Al2Fe3Si4 (Cmcm) by r2SCAN => bulk modulus 191 GPa
Be8Ta3Ti (Fmmm) by r2SCAN => bulk modulus 165 GPa
Ir3O7 (C2/c) by r2SCAN => bulk modulus 218 GPa
CrP2RhSr (I-4m2) by r2SCAN => bulk modulus 82 GPa
Ga7Ti3 (C2/m) by r2SCAN => bulk modulus 114 GPa
Ba3Pb4Zn2 (C2/m) by PET-OMAD-S (machine-learned potential) => bulk modulus 28 GPa
AgCrS4Sn (Imma) by r2SCAN => bulk modulus 79 GPa
Cu3Mg5 (Cmmm) by PBEsol => bulk modulus 62 GPa
Au2HfNi2Si4Zr (P-4m2), 1 + 1 superlattice by PET-OMat-S (machine-learned potential) => bulk modulus 155 GPa
Al5NbNiTa (Pmm2) by HSE06 => bulk modulus 143 GPa
Mg3Pd4Ti (P4/mmm) by PBEsol => bulk modulus 100 GPa
AuO6Sb3 (P2/m) by PBEsol => bulk modulus 81 GPa